## Bi7 O18 Ta3 (C2/m)
r²SCAN shifted to the HSE06 gap results
lowest photon energy with direct absorption coefficient α_dir ≥ 1 μm⁻¹: 4.03 eV
calculated absorption onset relative to the band gap: 0.49 eV
lowest photon energy with direct absorption coefficient α_dir ≥ 10 μm⁻¹: 4.50 eV
coefficient of direct absorption for 589 nm light: 0.00 per μm
limiting efficiency of a 0.5-micrometre-thick solar cell based on the direct absorption spectrum: 0.1 %

## Ca1 H1 K1 O4 Si1 (P21)
r²SCAN shifted to the HSE06 gap results
lowest photon energy with direct absorption coefficient α_dir ≥ 1 μm⁻¹: 7.04 eV
calculated absorption onset relative to the band gap: 0.91 eV
lowest photon energy with direct absorption coefficient α_dir ≥ 10 μm⁻¹: 7.60 eV
coefficient of direct absorption for 589 nm light: 0.00 per μm
limiting efficiency of a 0.5-micrometre-thick solar cell based on the direct absorption spectrum: 0.0 %

## O5 Sr1 Te1 Zn1 (C2/c)
r²SCAN shifted to the HSE06 gap results
lowest photon energy with direct absorption coefficient α_dir ≥ 1 μm⁻¹: 4.04 eV
calculated absorption onset relative to the band gap: 0.38 eV
lowest photon energy with direct absorption coefficient α_dir ≥ 10 μm⁻¹: 4.79 eV
coefficient of direct absorption for 589 nm light: 0.00 per μm
limiting efficiency of a 0.5-micrometre-thick solar cell based on the direct absorption spectrum: 0.0 %

## Cs3 K1 O6 Te2 (P-3m1)
r²SCAN+rVV10 shifted to the HSE06 gap results
lowest photon energy with direct absorption coefficient α_dir ≥ 1 μm⁻¹: 4.76 eV
calculated absorption onset relative to the band gap: 0.12 eV
lowest photon energy with direct absorption coefficient α_dir ≥ 10 μm⁻¹: 4.83 eV
coefficient of direct absorption for 589 nm light: 0.00 per μm
limiting efficiency of a 0.5-micrometre-thick solar cell based on the direct absorption spectrum: 0.0 %

## CaCuGe2O6 (C2/c)
r²SCAN shifted to the HSE06 gap results
lowest photon energy with direct absorption coefficient α_dir ≥ 1 μm⁻¹: 3.65 eV
calculated absorption onset relative to the band gap: 0.19 eV
lowest photon energy with direct absorption coefficient α_dir ≥ 10 μm⁻¹: 3.79 eV
coefficient of direct absorption for 589 nm light: 0.00 per μm
limiting efficiency of a 0.5-micrometre-thick solar cell based on the direct absorption spectrum: 0.6 %

## Br6 Cd2 Na1 Rb1 (R3)
r²SCAN+rVV10 shifted to the HSE06 gap results
lowest photon energy with direct absorption coefficient α_dir ≥ 1 μm⁻¹: 3.08 eV
calculated absorption onset relative to the band gap: 0.26 eV
lowest photon energy with direct absorption coefficient α_dir ≥ 10 μm⁻¹: 3.92 eV
coefficient of direct absorption for 589 nm light: 0.00 per μm
limiting efficiency of a 0.5-micrometre-thick solar cell based on the direct absorption spectrum: 3.4 %

## C2 K1 Na1 (Pnma)
r²SCAN shifted to the HSE06 gap results
lowest photon energy with direct absorption coefficient α_dir ≥ 1 μm⁻¹: 5.60 eV
calculated absorption onset relative to the band gap: 0.13 eV
lowest photon energy with direct absorption coefficient α_dir ≥ 10 μm⁻¹: 6.06 eV
coefficient of direct absorption for 589 nm light: 0.00 per μm
limiting efficiency of a 0.5-micrometre-thick solar cell based on the direct absorption spectrum: 0.0 %

## KNa2HfF8 (P2/m)
r²SCAN shifted to the HSE06 gap results
lowest photon energy with direct absorption coefficient α_dir ≥ 1 μm⁻¹: 4.23 eV
calculated absorption onset relative to the band gap: 0.00 eV
lowest photon energy with direct absorption coefficient α_dir ≥ 10 μm⁻¹: 4.51 eV
coefficient of direct absorption for 589 nm light: 0.00 per μm
limiting efficiency of a 0.5-micrometre-thick solar cell based on the direct absorption spectrum: 0.0 %

## Sr2CdI6 (P-31m)
r²SCAN+rVV10 shifted to the HSE06 gap results
lowest photon energy with direct absorption coefficient α_dir ≥ 1 μm⁻¹: 3.68 eV
calculated absorption onset relative to the band gap: 0.27 eV
lowest photon energy with direct absorption coefficient α_dir ≥ 10 μm⁻¹: 4.04 eV
coefficient of direct absorption for 589 nm light: 0.00 per μm
limiting efficiency of a 0.5-micrometre-thick solar cell based on the direct absorption spectrum: 0.9 %

## Gd2GeO4(CO3) (P-1)
r²SCAN shifted to the HSE06 gap results
lowest photon energy with direct absorption coefficient α_dir ≥ 1 μm⁻¹: 6.20 eV
calculated absorption onset relative to the band gap: 0.07 eV
lowest photon energy with direct absorption coefficient α_dir ≥ 10 μm⁻¹: 7.12 eV
coefficient of direct absorption for 589 nm light: 0.00 per μm
limiting efficiency of a 0.5-micrometre-thick solar cell based on the direct absorption spectrum: 0.0 %

## K3NS2O6·H2O (P-1)
r²SCAN shifted to the HSE06 gap results
lowest photon energy with direct absorption coefficient α_dir ≥ 1 μm⁻¹: 8.19 eV
calculated absorption onset relative to the band gap: 1.64 eV
lowest photon energy with direct absorption coefficient α_dir ≥ 10 μm⁻¹: 8.78 eV
coefficient of direct absorption for 589 nm light: 0.00 per μm
limiting efficiency of a 0.5-micrometre-thick solar cell based on the direct absorption spectrum: 0.0 %

## Cl5 In1 Tl4 (I4)
r²SCAN+rVV10 shifted to the HSE06 gap results
lowest photon energy with direct absorption coefficient α_dir ≥ 1 μm⁻¹: 2.83 eV
calculated absorption onset relative to the band gap: 0.00 eV
lowest photon energy with direct absorption coefficient α_dir ≥ 10 μm⁻¹: 3.50 eV
coefficient of direct absorption for 589 nm light: 0.00 per μm
limiting efficiency of a 0.5-micrometre-thick solar cell based on the direct absorption spectrum: 6.6 %